CuMnIO6 (P42nm) by r2SCAN → net magnetic moment 0.00 μB per formula unit
Zr11N12 (P-31m, no. 162) by r2SCAN → total spin moment per formula unit 0.00 μB
RbInSe2 (R-3m) by r2SCAN+rVV10 → magnetic moment per formula unit 0.00 μB
TiFe3O6 (C2/m, no. 12) by r2SCAN+U → net magnetic moment 0.00 μB per formula unit
Tc2Mg5N8 (Pc, no. 7) by r2SCAN → total spin moment 0.00 μB per formula unit
YOHS (P21/m, no. 11) by r2SCAN → total spin moment per formula unit 0.00 μB
VSeCl (P21/m, no. 11) by HSE06+D3(BJ) (remark: doubtful: the cell isn't fully relaxed; another spin order may be lower) → magnetic moment per formula unit 2.00 μB
Pd6NiMn5 (Immm, no. 71) by r2SCAN → magnetic moment per formula unit 0.00 μB
IrSiO4 (P1, no. 1) by r2SCAN → total magnetic moment 0.00 μB/formula unit
Cr2Mo3C2N3 (I4mm, no. 107) by r2SCAN (remark: doubtful; another spin order may be lower) → magnetic moment per formula unit 4.16 μB
AlMn4Hf5 (P4/mmm, no. 123) by r2SCAN → magnetic moment per formula unit 0.00 μB
NaLuPt6Ag2B2 (P6/mmm) by r2SCAN → net moment 0.00 μB/formula unit
V5O12P2 (P1, no. 1) by r2SCAN → net moment per formula unit 1.00 μB
CrTlBF6 (P1, no. 1) by HSE06 (remark: another spin order may be lower) → magnetic moment 4.00 μB/formula unit
BiKTe (R-3m, no. 166) by optB86b-vdW → net moment per formula unit 0.00 μB
ZrAl2S5 (I-4, no. 82) by r2SCAN+rVV10 → magnetic moment 0.00 μB per formula unit